DFT results

With PBEsol+DMFT, we obtain for tetragonal Fe5Ir4 [I4/mmm, tetragonal] (under +1.2% shear between [110] and [001]) (remark: not the ground state) an electronic heat capacity coefficient γ of 62.262 mJ/(mol K²).
Calculations on tetragonal Ir2CoAl4 [P4/mmm, tetragonal] with PBEsol+DMFT yield an electronic heat capacity coefficient γ of 11.459 mJ/(mol K²).
Calculations on Fe2Te3 [R-3] with PBEsol+DMFT yield an electronic heat capacity coefficient γ of 34.130 mJ/(mol K²).
With PBEsol+DMFT, we obtain for trigonal NbWS3Se [P3m1, trigonal] an electronic heat capacity coefficient γ of 7.794 mJ/(mol K²).
With PBEsol+DMFT, we obtain for CaPdNiP2 [F222] an electronic heat capacity coefficient γ of 5.865 mJ/(mol K²).
With PBEsol+DMFT, we obtain for hexagonal Co10CuPd [P-6m2, hexagonal] (superlattice with a 2 + 2 repeat) an electronic heat capacity coefficient γ of 152.5 mJ/(mol K²).
With PBEsol+DMFT, we obtain for trigonal TaNbInB [P-3m1, trigonal] an electronic heat capacity coefficient γ of 2.408 mJ/(mol K²).
Calculations on CsCl-type CoSi [Pm-3m] (-2.25% biaxial strain in the (001) plane, other dimensions held) with PBEsol+DMFT yield an electronic heat capacity coefficient γ of 6.226 mJ/(mol K²). In experiments on unstrained CoSi (P213), the Sommerfeld coefficient is 1.3 mJ/(mol K²).
Calculations on trigonal TiSnVS6 [P-31c, trigonal] with PBEsol+DMFT yield an electronic heat capacity coefficient γ of 17.856 mJ/(mol K²).
Calculations on tetragonal TaAgPtPd [I-4m2, tetragonal] with PBEsol+DMFT yield an electronic heat capacity coefficient γ of 9.516 mJ/(mol K²).
With PBEsol+DMFT, we obtain for orthorhombic Fe2CoNiGe8 [Immm, orthorhombic] an electronic heat capacity coefficient γ of 28.06 mJ/(mol K²).
With PBEsol+DMFT, we obtain for hexagonal Sc2TiO [P63/mmc, hexagonal] (+1% (0001) biaxial strain) an electronic heat capacity coefficient γ of 9.432 mJ/(mol K²).
With PBEsol+DMFT, we obtain for cubic MgYNiCu [F-43m, cubic] (constrained to the MgScNiCu lattice) an electronic heat capacity coefficient γ of 5.520 mJ/(mol K²).
Calculations on Ca2Ni6SiC [R-3m] with PBEsol+DMFT yield an electronic heat capacity coefficient γ of 16.54 mJ/(mol K²).
Calculations on orthorhombic Mo2RhCu [Pmmm, orthorhombic] with PBEsol+DMFT yield an electronic heat capacity coefficient γ of 8.256 mJ/(mol K²).
Calculations on hexagonal RhCo6Pt [P-6m2, hexagonal] with PBEsol+DMFT yield an electronic heat capacity coefficient γ of 117.60 mJ/(mol K²).
Calculations on orthorhombic CoGaS [Pmn21, orthorhombic] (constrained to the IrGaS lattice) with PBEsol+DMFT yield an electronic heat capacity coefficient γ of 7.917 mJ/(mol K²).
Calculations on VNb2CN2 [I4/mmm] with PBEsol+DMFT yield an electronic heat capacity coefficient γ of 9.060 mJ/(mol K²).
Calculations on monoclinic TiSbP3 [Pm, monoclinic] with PBEsol+DMFT yield an electronic heat capacity coefficient γ of 6.390 mJ/(mol K²).
With PBEsol+DMFT, we obtain for orthorhombic CoNi3Al3 [Imm2, orthorhombic] an electronic heat capacity coefficient γ of 27.188 mJ/(mol K²).
Calculations on IrPd [P-6m2] with PBEsol+DMFT yield an electronic heat capacity coefficient γ of 8.022 mJ/(mol K²).
With PBEsol+DMFT, we obtain for tetragonal Ti4Mn3Rh [P4/mmm, tetragonal] an electronic heat capacity coefficient γ of 20.376 mJ/(mol K²).
Calculations on Na6CuS4 [P63mc] with PBEsol+DMFT yield an electronic heat capacity coefficient γ of 29.80 mJ/(mol K²).
Calculations on tetragonal NiAu(1 1 0) [P4/nmm, tetragonal] (film 8.0 angstroms in thickness) with PBEsol+DMFT yield an electronic heat capacity coefficient γ of 41.62 mJ/(mol K²).